1. FeCo5 (P-3m1, no. 164): r2SCAN meta-GGA largest local moment 2.97 μB, net magnetization 2.17 T, spin polarization ratio at the Fermi energy (absolute value) 66 %, magnetic energy difference ΔE = E_other − EFM (lowest-energy other order) 189 meV per magnetic atom
2. TlS3Cl (P-1, no. 2): HSE06 hybrid DFT calculated bandgap energy 2.90 eV
3. K3As4OBr2Cl4F7 (P1): HSE06 hybrid DFT calculated bandgap energy 4.65 eV
4. LiCuCdGeS4 (I-4, no. 82): r2SCAN meta-GGA enthalpy of formation -0.76 eV per atom
5. Cs2AgVS4 (Fddd, no. 70): r2SCAN+rVV10 enthalpy of formation -1.16 eV per atom
6. Cd5SeTe4 (R3m, no. 160), -3% biaxial strain in the (0001) plane, other dimensions held: r2SCAN meta-GGA lowest zone-center optical phonon frequency (negative if imaginary) 18.70 cm-1
7. Sn4TeSe3 (Pm): r2SCAN+rVV10 atomic volume 28.6 Å^3/atom
8. Al2BiSb (I-42d), Sb on Al's site, in the growth that favours it most: r2SCAN+rVV10 with HSE06 band edges defect formation energy at the valence band maximum (q = -4) 7.99 eV
9. BaCuInF7 (C2/c, no. 15): r2SCAN meta-GGA specific isochoric heat capacity cv at T = 298 K 0.483 kJ/(kg K)
10. HgInPSe(11-20) (R3m, no. 160), HgInPSe-terminated, with HgInPSe beneath: r2SCAN+rVV10 mean in-plane tensile surface stress 0.6 N/m
11. MgWMo2Se6 (P1, no. 1): r2SCAN+rVV10 volumetric mass density 6.87 g/cm^3, ΔE vs. competing phases 176 meV atom⁻¹, atomisation energy per atom 4.51 eV per atom
12. Ba10CuZn4W5O30 (P-1): r2SCAN+U energy separation between the spin-up and spin-down valence band maxima 0.13 eV, energy separation between the spin-up and spin-down conduction band minima 1.46 eV